| Compound | Symmetry | Method | Bulk modulus [GPa] |
|---|---|---|---|
| tetragonal Fe2CoNi9 | P4/mmm | DFT (r2SCAN) | 211 |
| Cr5Ta | P6/mmm | hybrid DFT (HSE06) | 259 |
| monoclinic Mg4PtSn | C2/c | DFT (r2SCAN) | 39 |
| Zr9Mo4Ni | P63/mmc | DFT (r2SCAN) | 134 |
| tetragonal Ag2MgSiTe4 | I-42m | DFT (r2SCAN) | 44 |
| monoclinic Cu2HgGeSe3Te | Cm | PET-OMAD-S (machine-learned potential) | 59 |
| K2ZnGe2O6 | C2221 | DFT (r2SCAN) | 49 |
| tetragonal Y3ScAl4 | P4/mmm | DFT (PBEsol) | 70 |
| NiCu | Pmma | DFT (r2SCAN) | 187 |
| NbMoSnC | P-3m1 | PET-OMAD-S (machine-learned potential) | 167 |
| orthorhombic Ta4Ga2C | Pbam | DFT (r2SCAN) | 201 |
| triclinic LiCr4Tc(CO)20(C2HNF2)3(CN)F2 | P1 | r2SCAN+rVV10 | 14 |